r2SCAN meta-GGA predicts that LiY₂Pb₆ (Fm3̄m, No. 225) has a formation energy per atom of -0.24 eV atom⁻¹.
r²SCAN+rVV10 predicts that KNaBe₂F₆ (P1, No. 1) has a theoretical lowest direct bandgap of 7.62 eV.
rigid-ion Morse (force field) predicts that TiSiO₄ (Cmmm, No. 65) (-2.25% biaxial strain in the (010) plane) has a lowest zone-center optical phonon frequency (negative if imaginary) of 141.8 cm-1.
r2SCAN meta-GGA gives Li₃ZnAlS₄ (P2₁, No. 4) a net magnetization of 0.00 Bohr magnetons per atom.
DFT (PBEsol) predicts that NiAs-type ScTe (P6₃/mmc, No. 194) (+2.4% uniaxial strain along [0001]) has an average Poisson strain of -1.074 %.
DFT (PBEsol) gives ordered Ga₀.₅Al₀.₅As (P3m1, No. 156) (+1.2% uniaxial strain along [0001]) (remark: without LO-TO splitting) an ω_max(Γ) of 351 cm-1.
r2SCAN meta-GGA predicts that YCuSn (P6₃mc, No. 186) has a calculated density of 6.98 g cm⁻³, a cohesion energy of 4.43 eV atom⁻¹ and a total density of states (TDOS) at E_F of 0.12 per eV per atom.
HSE06@PBE gives CuAu-ordered GaAlN2 (P-4m2) (+1% biaxial strain in the (001) plane, other dimensions held) a theoretical smallest valence-to-conduction band gap at the same k-point of 4.005 eV.
DFT (PBEsol) gives Ni₂AgIn (Fm3̄m, No. 225) a lowest zone-center optical phonon frequency (negative if imaginary) of 151.8 cm-1.
DFT (PBE) predicts that NiAs-type IrSn (+0.8% biaxial strain in the (0001) plane) has a DOS near E_F (about ±0.2 eV) of 0.429 states/eV per atom, an avg. Fermi velocity v_F of 7.350 10⁵ m/s, an energy difference ΔE with respect to the unstrained lattice of 1.655 meV per atom and a mean in-plane normal stress in the tension-positive convention of 1.796 GPa.
r2SCAN meta-GGA predicts that RhPdGe₂ (P2₁/c, No. 14) has a cell volume per atom of 15.6 Å³ per atom.
rev-vdW-DF2 gives TiAs (P6₃/mmc, No. 194) a cell volume per atom of 17.2 Å³ per atom.